First-principles data

tetragonal thallium monoselenide by vdW-DF-C09 => unit cell volume (16 atoms) 447.9 Å³
HfTaC2 (P4/mmm) by PW91 => unit cell volume (4 atoms) 47.41 Å³
MgCdZnO3 (P6_3mc) by r2SCAN+rVV10 => unit cell volume 157.0 Å³, number of atoms in the cell 12
Mg2Ti3 (P4/nmm) by r²SCAN => unit cell volume 190.6 Å³, number of atoms in the cell 10, volume per atom 19.06 Å³
Al5PAs4 (R-3m) by PET-OMAD-S (machine-learned potential) => unit cell volume (hexagonal axes) 527.5 Å³, number of formula units Z 3, volume per atom 17.58 Å³
hcp strontium by r²SCAN => unit cell volume (2 atoms) 114.0 Å³, volume per atom 57.02 Å³
Bi4(Te2O10)(IO3)2Cl2 (Cc) by r²SCAN => unit cell volume 1721 Å³, number of atoms in the cell 104
Ti4CAs2N (P-3m1) by PET-OMAD-S (machine-learned potential) => unit cell volume 101.7 Å³, number of formula units Z 1, volume per atom 12.72 Å³
YZn2Ge2 (I4/mmm) by r²SCAN => unit cell volume 185.6 Å³, number of atoms in the cell 10
CsCd2GaSe4 (I-42m) by HSE => unit cell volume (16 atoms) 482.8 Å³
MgTeO4 (P2_1/c) by r²SCAN => unit cell volume (Z = 2) 133.8 Å³
AgNiAl3 (P3m1) by GGA-PBEsol => unit cell volume 76.72 Å³, number of atoms in the cell 5, volume per atom 15.34 Å³
Ba2Ca4TiO8 (I4/mmm) by MACE-MPA-0 (machine-learned potential) => unit cell volume (30 atoms) 507.5 Å³, volume per atom 16.92 Å³
Zr2O3 (Pnma) by r²SCAN => unit cell volume (20 atoms) 223.2 Å³, volume per atom 11.16 Å³
CaRh2GeP (I4mm) by MACE-MPA-0 (machine-learned potential) => unit cell volume (10 atoms) 171.5 Å³
LaSn (Cmcm) by HSE => unit cell volume (8 atoms) 255.5 Å³